First-principles data

Within r2SCAN + SOC, p-type carriers in MgInGaTe₄ [I-4] is found to have a Seebeck coefficient α for a doping density of 1e+18/cm³ at 900 K of 649 μV K⁻¹, a Seebeck coefficient α for a doping density of 1e+19/cm³ at 900 K of 452 μV K⁻¹, a Seebeck coefficient α for a doping density of 1e+20/cm³ at 900 K of 260 μV K⁻¹ and a Seebeck coefficient α for a doping density of 1e+21/cm³ at 900 K of 106 μV K⁻¹.